Bi$_2$IrMg$_6$ (P$\bar{6}$2m, hexagonal)
functional: DFT-r2SCAN
formation energy relative to the convex hull: 44 meV/atom
cohesion energy: 2.73 eV per atom
total density of states (TDOS) at E$_F$: 0.49 per eV per atom
bare Sommerfeld coefficient: 10.35 mJ/(mol K²)
mass per unit volume: 6.11 g/cm^3
heat of formation with spin-orbit effects included: -0.282 eV per atom

cadmium monoxide (CdO) (Pm$\bar{3}$n, cubic)
functional: DFT-r2SCAN
minimum optical phonon frequency ω$_{min}$ at the Γ point (imaginary modes negative): 46.34 cm^-1
directionally averaged linear coefficient of thermal expansion (CTE) at room temperature: -0.403 ppm/°C
average Grüneisen parameter at room temperature: -0.060
C$_P$(T = 300 K): 42.54 J/(mol K)
standard entropy at 298.15 K: 59.02 J/(mol K)
lab value: CdO (B1, Fm-3m): heat capacity = 43.43 J/(mol K) (298 K); CdO (Fm-3m): linear thermal expansion coefficient = 14.33 10⁻⁶/K (305 to 1005 K); CdO (fcc, Fm-3m): standard entropy = 54.8 J/(mol K) (298 K)

Ru2CoAl3 (P-3m1)
functional: PBEsol+DMFT
electronic specific heat coefficient C$_{el}$/T: 12.642 mJ/(mol K²)

Ta$_3$Ti$_2$W (Cmmm, orthorhombic)
functional: PBEsol+DMFT
electronic specific heat coefficient C$_{el}$/T: 19.086 mJ/(mol K²)

BaCuIn$_2$ (Cmcm, orthorhombic)
functional: DFT-r2SCAN
formation energy relative to the convex hull: 91 meV/atom
cohesion energy: 3.08 eV per atom
total density of states (TDOS) at E$_F$: 0.42 per eV per atom
bare Sommerfeld coefficient: 3.92 mJ/(mol K²)
mass per unit volume: 6.56 g/cm^3

MoPt (P4/nmm, tetragonal)
functional: PBEsol+DMFT
electronic specific heat coefficient C$_{el}$/T: 3.114 mJ/(mol K²)

La3PtSi3 (C2/m)
functional: DFT-r2SCAN
formation energy relative to the convex hull: 21 meV/atom
cohesion energy: 5.48 eV per atom
total density of states (TDOS) at E$_F$: 0.40 per eV per atom
bare Sommerfeld coefficient: 6.58 mJ/(mol K²)
mass per unit volume: 6.78 g/cm^3
heat of formation with spin-orbit effects included: -0.982 eV per atom

Fe4CoNi (C2/m)
functional: DFT-r2SCAN
formation energy relative to the convex hull: 29 meV/atom
cohesion energy: 4.77 eV per atom
total density of states (TDOS) at E$_F$: 0.73 per eV per atom
bare Sommerfeld coefficient: 10.32 mJ/(mol K²)
mass per unit volume: 8.16 g/cm^3

Ga$_2$Pd$_8$Se (C2/m, monoclinic)
functional: DFT-r2SCAN
formation energy relative to the convex hull: 24 meV/atom
cohesion energy: 4.15 eV per atom
total density of states (TDOS) at E$_F$: 0.39 per eV per atom
bare Sommerfeld coefficient: 10.1 mJ/(mol K²)
mass per unit volume: 10.53 g/cm^3

Ti6CoAl2 (P-62m)
functional: DFT-r2SCAN
formation energy relative to the convex hull: 43 meV/atom
cohesion energy: 4.75 eV per atom
total density of states (TDOS) at E$_F$: 1.01 per eV per atom
bare Sommerfeld coefficient: 21.33 mJ/(mol K²)
mass per unit volume: 4.58 g/cm^3

AgSSe (P2/m, monoclinic)
functional: DFT-r2SCAN
formation energy relative to the convex hull: 15 meV/atom
cohesion energy: 2.85 eV per atom
total density of states (TDOS) at E$_F$: 0.44 per eV per atom
bare Sommerfeld coefficient: 3.12 mJ/(mol K²)
mass per unit volume: 5.52 g/cm^3

BaNiSe$_3$Y (Cmcm, orthorhombic)
functional: r2SCAN+rVV10
formation energy relative to the convex hull: 50 meV/atom
cohesion energy: 5.03 eV per atom
total density of states (TDOS) at E$_F$: 0.22 per eV per atom
bare Sommerfeld coefficient: 3.12 mJ/(mol K²)
mass per unit volume: 5.73 g/cm^3

Co$_2$Ga$_5$Hf (100) (I4/mmm, tetragonal), 5.9 Å thick layer
functional: PBEsol+DMFT
electronic specific heat coefficient C$_{el}$/T: 24.824 mJ/(mol K²)

half-Heusler AsCoTi
functional: DFT-r2SCAN
vibrational entropy at 50 K: 2.4 J/(mol K)
vibrational entropy at 100 K: 15.3 J/(mol K)
vibrational entropy at 200 K: 47.7 J/(mol K)
vibrational entropy at 298 K: 72.9 J/(mol K)
vibrational entropy at 600 K: 122.4 J/(mol K)
vibrational entropy at 1000 K: 159.9 J/(mol K)

BiPd$_6$Sb$_2$ (P$\bar{6}$2m, hexagonal)
functional: DFT-r2SCAN
formation energy relative to the convex hull: 92 meV/atom
cohesion energy: 3.88 eV per atom
total density of states (TDOS) at E$_F$: 0.61 per eV per atom
bare Sommerfeld coefficient: 12.87 mJ/(mol K²)
mass per unit volume: 11.27 g/cm^3
heat of formation with spin-orbit effects included: -0.299 eV per atom

Ca$_2$Ni$_4$Sn$_3$Zn (P$\bar{4}$m2, tetragonal)
functional: DFT-r2SCAN
formation energy relative to the convex hull: 56 meV/atom
cohesion energy: 3.76 eV per atom
total density of states (TDOS) at E$_F$: 0.59 per eV per atom
bare Sommerfeld coefficient: 13.9 mJ/(mol K²)
mass per unit volume: 6.47 g/cm^3
heat of formation with spin-orbit effects included: -0.359 eV per atom

BaMgPtAg (R3m)
functional: DFT-r2SCAN
formation energy relative to the convex hull: 62 meV/atom
cohesion energy: 3.64 eV per atom
total density of states (TDOS) at E$_F$: 0.31 per eV per atom
bare Sommerfeld coefficient: 2.88 mJ/(mol K²)
mass per unit volume: 7.36 g/cm^3
heat of formation with spin-orbit effects included: -0.537 eV per atom

BaCoSn$_3$ (I4mm, tetragonal)
functional: PBEsol+DMFT
electronic specific heat coefficient C$_{el}$/T: 7.515 mJ/(mol K²)

Ac$_3$LiO$_9$Ru$_2$ (P$\bar{3}$m1, trigonal)
functional: DFT-r2SCAN
formation energy relative to the convex hull: 16 meV/atom
cohesion energy: 5.96 eV per atom
total density of states (TDOS) at E$_F$: 0.17 per eV per atom
bare Sommerfeld coefficient: 5.9 mJ/(mol K²)
mass per unit volume: 9.09 g/cm^3
heat of formation with spin-orbit effects included: -2.599 eV per atom

ZrAuAl (Pnma)
functional: DFT-r2SCAN
formation energy relative to the convex hull: 0.0 meV/atom
cohesion energy: 4.92 eV per atom
total density of states (TDOS) at E$_F$: 0.44 per eV per atom
bare Sommerfeld coefficient: 3.12 mJ/(mol K²)
mass per unit volume: 9.44 g/cm^3
heat of formation with spin-orbit effects included: -0.729 eV per atom

divanadium pentoxide (V$_2$O$_5$) (C2/m, monoclinic)
functional: a learned potential, harmonic, on a structure that the potential relaxed and DFT didn't
upper-to-lower edge frequency ratio of the lowest phonon band gap (machine-learning potential, 1 if no gap): 1.12
ZPE (MLIP): 78.2 meV/atom
vibrational entropy at 298 K from a machine-learning potential: 129.5 J/(mol K)
lab value: V2O5 (Pmmn): standard entropy = 131 J/(mol K) (298 K)

NASICON-type silver titanium phosphate (AgTi2(PO4)3)
functional: DFT-r2SCAN
volume V at room temperature: 12.96 Å3/atom
mass density at room temperature: 3.48 g/cm^3
bulk modulus K$_0$ in the static approximation: 141 GPa
bulk modulus at 0 K: 138 GPa
bulk modulus at room temperature: 138 GPa
isobaric heat capacity at room temperature: 299 J/(mol K)

CuAgIn2 (Imm2)
functional: DFT-r2SCAN
formation energy relative to the convex hull: 88 meV/atom
cohesion energy: 2.87 eV per atom
total density of states (TDOS) at E$_F$: 0.29 per eV per atom
bare Sommerfeld coefficient: 2.72 mJ/(mol K²)
mass per unit volume: 8.47 g/cm^3

GaPdRh (I4mm, tetragonal)
functional: PBEsol+DMFT
electronic specific heat coefficient C$_{el}$/T: 3.879 mJ/(mol K²)